| Crystal | Symmetry | Case | Functional | Trap level E$_{t}$ − E$_{v}$ (0/-) [eV] | Trap depth E$_{c}$ − E$_{t}$ (0/-) [eV] |
|---|---|---|---|---|---|
| AlN | P42/mnm | N vacancy | HSE06 | 4.72 | 0.49 |